HSE06 hybrid DFT predicts that aluminum-site beryllium neighboring a vacant aluminum site in wurtzite AlN (P63mc) (remark: Be_Al–v_Al(+2) can rearrange into a lower defect; the host may rearrange around Be_Al–v_Al(+2); Be_Al–v_Al(+1) can rearrange into a lower defect; the host may rearrange around Be_Al–v_Al(+1); Be_Al–v_Al can rearrange into a lower defect) has a transition level above valence band (+2/+1) of 0.84 eV and a transition level below conduction band (+2/+1) of 4.76 eV.